crystal & symmetry & case & theory & remark & result \\
\hline
Pd3Pt2Sn2 & C2/m & - & r²SCAN & - & reflectance (λ = 450 nm) 48 %; reflectance (λ = 550 nm) 54 %; reflectance (λ = 633 nm) 58 %; reflectance (λ = 650 nm) 59 % \\
Mn2AlO4 & No. 62 & - & r²SCAN+U & - & net magnetization 0.00 μB per atom \\
Au3Cd5 & No. 140 & - & r²SCAN & - & Bader partial charge averaged over Au sites -0.73 e; Bader partial charge averaged over Cd sites 0.44 e \\
Ni3Rh4Ge & No. 139 & - & r²SCAN & - & volume scaling exponent of the magnetic moment 0.68; B 226 GPa \\
calcium ferrite-type SrSc2O4 & - & element: Sr & harmonic phonons in HSE06 (as a correction to r²SCAN's) & - & HSE06 rms displacement of Sr along one axis at 0 K 0.0373 angstrom; HSE06 rms displacement of Sr along one axis at 298 K 0.07 angstrom \\
GaOF & No. 59 & - & r²SCAN+rVV10 & - & center-to-center distance between adjacent layers in the bulk 5.65 angstrom; minimum interlayer atom–atom distance 2.81 angstrom \\
Sr3TeO6 & No. 14 & - & r²SCAN & - & formation energy from the elements -2.55 eV atom⁻¹ \\
CaP & P-62m & N on P's site, site 2e at 0 0 0.3, in the growth that favours it most & r²SCAN with HSE06 band edges & - & formation energy (charge +2, Fermi level at VBM) 2.89 eV; formation energy (charge +1, Fermi level at VBM) 2.22 eV; formation energy (charge 0, Fermi level at VBM) 1.93 eV; formation energy (charge -1, Fermi level at VBM) 3.16 eV; formation energy (charge -2, Fermi level at VBM) 4.01 eV \\
ScSi4B18C & C2/m & electrons & r²SCAN+SOC & The undoped crystal's own electrons and holes change the coefficient by 10 μV/K or more up to 10¹⁸ per cm³ at 900 K, and the second set's often at heavier doping and lower temperature too. Those values hang on the gap, and on giving electrons and holes the same relaxation time. r2SCAN usually makes a gap too narrow & maximum power factor per unit relaxation time (PF/τ) for Seebeck magnitudes ≥ 100 μV/K at room temperature 4.7 ×10¹⁰ W/(m K² s) \\
Cu2ZnSnSeS3 & No. 1 & S-site F (FS), 1a position (0.86, 0.87, 0.23), optimal growth conditions for forming this defect & r²SCAN with HSE06 band edges & further charges may be stable & defect formation energy with EF halfway between the VBM and CBM 1.25 eV \\
PbSn & No. 166 & -2% [1-100] uniaxial strain & r²SCAN+SOC & - & calculated band gap 0.00 eV \\
junction between Al0.9375Ga0.0625P0.75Sb0.25 and GaSb0.125As0.875 on a (110) GaAs substrate & - & - & HSE06+SOC & - & conduction-band offset (GaSb0.125As0.875 minus Al0.9375Ga0.0625P0.75Sb0.25) 0.103 eV; valence-band offset (Al0.9375Ga0.0625P0.75Sb0.25 minus GaSb0.125As0.875) -0.567 eV; calculated band gap Eg of Al0.9375Ga0.0625P0.75Sb0.25 1.537 eV; calculated band gap Eg of GaSb0.125As0.875 1.073 eV \\
Ba2ZrO3 & No. 71 & - & r²SCAN & - & V/N 19.2 Å³ per atom \\
R-3m Ti5Al2C3(0001) on I4/mmm Ba2HfS4(001) & - & - & r²SCAN+rVV10 with HSE06 band edges & this method failed a lab check: a barrier's change between two metals on one substrate & electron barrier height -1.40 eV; hole barrier height 3.02 eV \\
LaCuAl2Si & No. 107 & - & r²SCAN & - & zz component of the Si electric-field-gradient tensor in its principal axis system -0.18 ×10²¹ V/m²; EFG asymmetry parameter η at the Si site 0.00 \\
CsCl-type TaW & - & - & r²SCAN+SOC & - & formation energy from the elements -0.08 eV atom⁻¹ \\
SnTe0.375S0.625 & No. 62 & random solid solution & HSE & - & calculated band gap 1.18 eV \\
La4N2Se3(101) & No. 15 & N termination above LaSe, from the bulk band edges & r²SCAN+rVV10 & - & surface electron affinity 2.53 eV \\
CaZn3S4 & No. 36 & ISPIN = 1 & r²SCAN & - & calculated direct gap Eg^dir 2.19 eV \\
Ag2BeGeO4 & I-4 & - & r²SCAN & signs depend on the cell's orientation & Pockels tensor component r63 (electronic part) 2.81 pm/V; Pockels tensor component r41 (electronic part) 2.91 pm/V; Pockels tensor component r13 (electronic part) -0.66 pm/V; Pockels tensor component r51 (electronic part) -0.68 pm/V \\
RbTlCu2Cl4 & I222 & - & r²SCAN+rVV10 & - & Bader partial charge averaged over Rb sites 0.85 e; Bader partial charge averaged over Tl sites 0.74 e; Bader partial charge averaged over Cu sites 0.55 e; Bader partial charge averaged over Cl sites -0.67 e \\
Ca2Ni2Sn & No. 15 & - & r²SCAN & - & reflectance (λ = 450 nm) 46 %; reflectance (λ = 550 nm) 55 %; reflectance (λ = 633 nm) 56 %; reflectance (λ = 650 nm) 57 % \\
RbEuO2 & No. 166 & - & r²SCAN & may be too low, without LO-TO splitting & phonon cutoff frequency 442 cm⁻¹ \\
Sr3CaSe4 & Cmmm & - & r²SCAN+rVV10 & - & RMS atomic displacement (Se, a axis, 298 K) 0.094 angstrom; b-axis RMS displacement of Se at 298 K 0.095 angstrom; root mean square atomic displacement (Se, ∥ c, 298 K) 0.094 angstrom \\